Calculated properties

r²SCAN run on Sn3Zn8Ca3 (Immm, #71) finished: mean Bader charge (Ca) = 1.37 e, mean Bader charge (Zn) = -0.33 e, mean Bader charge (Sn) = -0.50 e
r2SCAN+rVV10 run on P2Te2S (R-3m, #166) finished: electron effective mass = 0.10 electron masses
r²SCAN run on NbPdCu (I4mm) finished: absorption of a small sphere in water (400 to 700 nm) = 16 μm²/μm³, absorption of a small sphere in water (700 to 1350 nm) = 3.5 μm²/μm³
r²SCAN run on Y4Ag2In5 (P2/m) finished: elastic constant (C44) = 39.9 GPa, elastic constant (C55) = 30.7 GPa, elastic constant (C66) = 40.9 GPa, elastic constant (C15) = -4.5 GPa, elastic constant (C25) = 4.1 GPa, elastic constant (C35) = -0.5 GPa
r2SCAN+rVV10 run on Sr2LiKCl6 (R3, #146) finished: electrons per atom (filled shells, K 3p) = 6.0, band centre from the valence band top (filled shells, K 3p) = -10.75 eV, electrons per atom (filled shells, Cl 3p) = 5.8, band centre from the valence band top (filled shells, Cl 3p) = -0.75 eV
r²SCAN run on film of largely disordered PbW on a-ZrO2, interfacial oxygen 4.5 nm⁻² (remark: a learned potential made the glass) finished: work function of the parted electrode = 4.436 eV
r²SCAN run on SnRh3CaSi (P-6m2, #187) finished: field gradient Vzz (Sn) = -11.5 ×10²¹ V/m², field gradient's asymmetry (Sn) = 0.00, field gradient Vzz (Si) = -4.09 ×10²¹ V/m², field gradient's asymmetry (Si) = 0.00
r²SCAN run on Sn2AgCa3 (Pnma, #62) finished: states at the Fermi level per eV per atom of its element (Ca 3d) = 0.27, states at the Fermi level per eV per atom of its element (Ag 4d) = 0.076, states at the Fermi level per eV per atom of its element (Sn 5s) = 0.008, states at the Fermi level per eV per atom of its element (Sn 5p) = 0.70
r²SCAN run on Sc4Mg5Zr (P4/mmm) finished: bulk modulus = 56 GPa
r²SCAN run on GaZn2Ir4Hf (P4/mmm, #123) finished: elastic constant (C11) = 379 GPa, elastic constant (C12) = 133 GPa, elastic constant (C13) = 193 GPa, elastic constant (C33) = 333 GPa, elastic constant (C44) = 122 GPa, elastic constant (C66) = 93.6 GPa
HSE06+SOC run on Sn5SeS4 (C2/m, #12) finished: undoped Seebeck coefficient (best conducting, 300 K) = -50 μV/K, undoped Seebeck coefficient (best conducting, 600 K) = -28 μV/K, undoped Seebeck coefficient (best conducting, 900 K) = -15 μV/K, undoped Seebeck coefficient (second, 300 K) = -42 μV/K, undoped Seebeck coefficient (second, 600 K) = -23 μV/K, undoped Seebeck coefficient (second, 900 K) = -12 μV/K
r²SCAN run on K15MgIn15SnO32 (Cm) finished: volume = 14.5 Å³ per atom
r2SCAN+rVV10 run on a-Si0.53C0.47 (mass density 2.259 g cm⁻³) (remark: a learned potential made the glass) finished: harmonic heat capacity (100 K) = 0.202 J/(g K), harmonic heat capacity (150 K) = 0.383 J/(g K), harmonic heat capacity (200 K) = 0.544 J/(g K), harmonic heat capacity (250 K) = 0.676 J/(g K), harmonic heat capacity (300 K) = 0.779 J/(g K), harmonic heat capacity (400 K) = 0.922 J/(g K)
r²SCAN run on ZnCdCsF6 (Imma, #74) (remark: has imaginary modes) finished: most imaginary phonon frequency = -39 cm-1
r²SCAN run on MoNi2Pd (P4/mmm) finished: resistivity times mean free path along worst axis = 9.32 ×10⁻¹⁶ Ω m²
r²SCAN run on PtCrV2N (P4/mmm, #123) finished: formation energy = -0.79 eV per atom
r2SCAN+rVV10 run on monolayer BiOBr on Ru(0001) finished: unrelaxed work of separation = 0.610 J/m², spacing = 2.579 Å, work function of the contact = 5.126 eV, change of vacuum level on adding the sheet = -0.795 eV
r2SCAN+rVV10 run on C16H11AgN4O3 (P-1, #2) finished: electron density of states mass = 6.7 m_e, effective density of conduction states at 300 K = 4.3e+20 per cm³, distance to the next conduction band = 0.18 eV, hole mass = 45 m_e, hole density of states mass = 14 m_e, effective density of valence states at 300 K = 1.3e+21 per cm³
r2SCAN+rVV10 run on GaBa3O (Pnma, #62) (remark: metallic, and in good metals electrons carry most of the heat) finished: bulk over shear modulus = 2.31, longitudinal sound speed = 3.33 km/s, transverse sound speed = 1.75 km/s, mean sound speed = 1.95 km/s, Debye temperature = 185 K, minimum lattice thermal conductivity = 0.38 W/(m K)
r²SCAN run on SnMoW (I4/mmm, #139) finished: electrons per atom (filled shells, Sn 5p) = 2.6, band centre from the Fermi level (filled shells, Sn 5p) = -3.63 eV
r²SCAN run on Rh5Sc (Cmmm, #65) finished: reflectance (450 nm) = 67 %, reflectance (550 nm) = 69 %, reflectance (633 nm) = 72 %, reflectance (650 nm) = 72 %
HSE run on MnYSe3 (Pnma, #62) finished: calculated gap of one spin = 1.13 eV
RPA, on RPBE's structures run on CuPt2Ti (P4/mmm, #123), (111) face, sites: 1 finished: adsorption energy of CO in the RPA = -0.88 eV
HSE run on icosahedral boron arsenide (B6As), (10-11) face, terminated by As over B, from the bulk band edges finished: surface electron affinity = 3.62 eV